Task: estimate the r²SCAN with spin–orbit coupling result for Co4Ga3Mn [Pmmm].
Answer: μ₀M_spin 0.63 T

Task: estimate the perturbation theory (r²SCAN) result for CdSb2 [Pna21].
Answer: electronic relative permittivity ε_el provided to AMSET 12.1

Q: What does LDA give for zinc-blende InSb [F-43m]?
A: The E_f is -0.09 eV/atom.
Experiment gives it a formation enthalpy of -7.44 kcal/mol, or -0.161 eV/atom (298 K).

Task: estimate the optB88-vdW result for Ga2In2S3Se [R3m] (+1% isotropic strain within the (0001) plane).
Answer: V/N 26.0 Å³ per atom

Q: What does optB86b-vdW give for BiCuO2 [P21/m]?
A: The V/N is 16.2 Å³ per atom.

Q: What does r²SCAN+rVV10 give for amorphous O0.6667Ti0.3333 (remark: a learned potential made the glass; this method failed its lab check; its conductivities tend to be low)?
A: The 100 K thermal conductivity by the Allen-Feldman (AF) method is 0.537 W/(m·K), the 150 K thermal conductivity by the Allen-Feldman (AF) method is 0.803 W/(m·K), the 200 K thermal conductivity by the Allen-Feldman (AF) method is 0.997 W/(m·K), the 250 K thermal conductivity by the Allen-Feldman (AF) method is 1.14 W/(m·K), the 400 K thermal conductivity by the Allen-Feldman (AF) method is 1.36 W/(m·K) and the 500 K thermal conductivity by the Allen-Feldman (AF) method is 1.43 W/(m·K).

Task: estimate the SOGGA result for Au4Ca2GaIn2Zn [C222].
Answer: E_f -0.46 eV/atom

Task: estimate the r²SCAN result for the (201) facet of AsGaGe4Ta3 [C2].
Answer: γ_surf 1.28 J/m^2

Task: estimate the r²SCAN result for F8KPaRb2 [I-4m2].
Answer: minimum Pa–F interatomic distance 2.22 Å, minimum K–F interatomic distance 2.76 Å and minimum Rb–F interatomic distance 2.79 Å

Q: What does r²SCAN give for F4Fr2Pb [I4/mmm]?
A: The electron effective mass m_n* (density of states) is 1.1 m₀, the effective density of states for electrons at room temperature is 2.8e+19 cm^-3, the spacing of the two lowest CBs is 0.22 eV, the m_h* is 0.64 m₀, the hole density-of-states effective mass is 1.7 m₀ and the 300 K effective density of valence-band states N_V is 5.8e+19 cm^-3.

Q: What does r²SCAN give for AsBaGaO [P63mc] (T/K = 600)?
A: The κ_L along a in a single 100 nm grain is 2.8 W/(m·K), the κ_L along b in a single 100 nm grain is 2.8 W/(m·K) and the lattice thermal conductivity along the c axis within a single 100 nm grain is 1.3 W/(m·K).

Q: What does HSE06 give for Cl6NaRb2U [P21/c]?
A: The calculated smallest direct gap is 3.16 eV.